Computed values

r2SCAN meta-GGA predicts that the Bi_Gd–Gd_Bi double antisite in anti-ThCr2Si2-type BiGd₂O₂ (charge: 0) has an energy to exchange two nearby atoms of 7.41 eV. r2SCAN meta-GGA predicts that Sr and Te on each other's sites in SrTeO3 (P21/c) (charge: 0) has an energy to exchange two nearby atoms of 3.20 eV. r2SCAN meta-GGA predicts that the Bi_Pd–Pd_Bi double antisite in hexagonal BiPd (P6₃/mmc, #194) (charge: 0) has an energy to exchange two nearby atoms of 2.69 eV. r2SCAN meta-GGA predicts that the Al_B–B_Al double antisite in mullite-type Al₅O₉B (charge: 0) has an energy to exchange two nearby atoms of 2.83 eV. r2SCAN meta-GGA predicts that the N_Se–Se_N double antisite in trigonal Ce₂N₂Se (P3̄m1, #164) (charge: 0) (remark: ends as another defect, in which an exchanged atom lies far from the site that it was given) has an energy to exchange two nearby atoms of 4.01 eV. r2SCAN meta-GGA gives the Ga_Sb–Sb_Ga double antisite in tetragonal double perovskite GaSr₂SbO₆ (charge: 0) an energy to exchange two nearby atoms of 1.09 eV. r2SCAN meta-GGA predicts that the Ba_Ir–Ir_Ba double antisite in monoclinic Ir₆Ba₇O₁₉ (C2/m, #12) (charge: 0) (remark: ends as another defect, in which an exchanged atom lies far from the site that it was given) has an energy to exchange two nearby atoms of 5.72 eV.